Computed values

Task: estimate the r2SCANh result for weberite-type La3TaO7 (Cmcm).
Answer: net magnetic moment per f.u. 0.00 Bohr magnetons

Task: estimate the r2SCAN result for Ti<sub>4</sub>Ru<sub>7</sub>As<sub>6</sub> (Im-3m, cubic) (remark: the magnetic order is undecided).
Answer: net magnetic moment per f.u. 0.00 Bohr magnetons

Q: What does HSE06 give for CsFeO<sub>2</sub> (Cc, monoclinic)?
A: The net magnetic moment per f.u. is 0.00 Bohr magnetons.

Task: estimate the r2SCAN+U result for Cu<sub>3</sub>Mn(PO<sub>4</sub>)<sub>4</sub> (Pm, monoclinic).
Answer: net magnetic moment per f.u. 3.99 Bohr magnetons